DFT results

We ran DFT (LDA) on orthorhombic Nb3Pt2Ta5 in Amm2, #38 (remark: doubtful: it includes the strain energy of another functional's geometry) and found that its energy of mixing from Nb4Pt and Ta4Pt in the Fmmm structure is 0.652 meV/atom.